DFT results

crystal	space group	theory	unit cell volume (Z = 1) [Å³]
K2In2B2P4O16(OH)2	P-1	r2SCAN meta-GGA	360.9